cubic yttrium hexaboride (YB6) [Pm-3m, cubic] by SCAN → cell volume V (7 atoms) 67.96 Å³